Calculated properties

crystal, theory, remark, n-type barrier height [eV], p-type barrier height [eV]
tetragonal YSi2(101) on hexagonal Sc2O2S(0001), r²SCAN+rVV10 with HSE06 band edges, this method failed a lab check: a barrier's change between two metals on one substrate, 0.53, 2.71